{"formula": "Sc3O4Br", "sg": "P4/mmm", "xc": "MACE-MPA-0 (machine-learned potential)", "E_f [eV atom⁻¹]": -3.23}